DFT results

With Boltzmann equation in the hybrid HSE06, with Li's mass set to 1, we obtain for LiZnP (F-43m) (temperature: 300, mass of: Li, mass: 1.0) an average κL at room temperature (HSE06 BTE, one element's mass modified) of 13.12 W/mK, a maximum directional κ_lat at room temperature from the phonon BTE with HSE06 force constants and an artificial mass for one element of 13.12 W/mK, a smallest principal value of the HSE06 BTE lattice thermal conductivity tensor at room temperature with the mass of one element artificially altered of 13.12 W/mK, a κL,max/κL,min at room temperature (HSE06 phonon BTE, mass of one element altered) of 1.00, a mean lattice thermal conductivity κl at room temperature from HSE06 Boltzmann transport, with all elements monoisotopic and one assigned a different mass of 13.98 W/mK and a HSE06-BTE average phonon linewidth normalized by frequency at room temperature with mass substitution on one element of 2.10 %.